Calculated properties

Sr4PdPt [I41/amd, no. 141]; DFT (r2SCAN); bulk modulus 33 GPa
YSc2Al2 [Cmcm]; DFT (r2SCAN); states at the Fermi level per eV per atom of its element (Y 4d) 0.86; states at the Fermi level per eV per atom of its element (Sc 3d) 0.75; states at the Fermi level per eV per atom of its element (Al 3p) 0.24
Ag2Si3 [P63/mmc], on the lattice of Ag2Ge3; GAM; density of states within about 0.2 eV of the Fermi level 0.381 states/eV per atom
NaLiPaI6 [P-31c, no. 163]; r²SCAN+rVV10; sizes of spin moments (with spin-orbit coupling, Pa) 0.96 μB